DFT results

| compound | symmetry | theory | remark | result |
|---|---|---|---|---|
| Ga3AsSe3 | Cm | HSE06 with spin–orbit coupling | - | undoped electrical conductivity over relaxation time along the best-conducting direction at 900 K 0.0036 ×10¹⁸ per Ω m s; σ/τ (no doping, second principal direction, T = 900 K) 0.0024 ×10¹⁸ per Ω m s; σ/τ (no doping, third principal direction, T = 900 K) 0.0012 ×10¹⁸ per Ω m s |
| SmMgTl | P-62m | r²SCAN with spin–orbit coupling | The undoped crystal's own electrons and holes change the coefficient by 10 μV/K or more up to 10²⁰ per cm³ at 300 K, up to 10²⁰ at 600 K and up to 10²¹ at 900 K, and the second set's often at heavier doping and lower temperature too. Those values, of which some even have their sign reversed, hang on the overlap, and on giving electrons and holes the same relaxation time. r2SCAN can close a real gap. In the DFT code and without spin-orbit coupling, HSE06 gives these bands no gap | undoped conductivity σ along lattice vector a divided by scattering time τ at room temperature 12 ×10¹⁸ per Ω m s; undoped conductivity σ along lattice vector a divided by scattering time τ at 600 K 14 ×10¹⁸ per Ω m s; undoped conductivity σ along lattice vector a divided by scattering time τ at 900 K 17 ×10¹⁸ per Ω m s; c-axis electrical conductivity per relaxation time σ/τ of the undoped material at room temperature 37 ×10¹⁸ per Ω m s; c-axis electrical conductivity per relaxation time σ/τ of the undoped material at 600 K 41 ×10¹⁸ per Ω m s; c-axis electrical conductivity per relaxation time σ/τ of the undoped material at 900 K 50 ×10¹⁸ per Ω m s |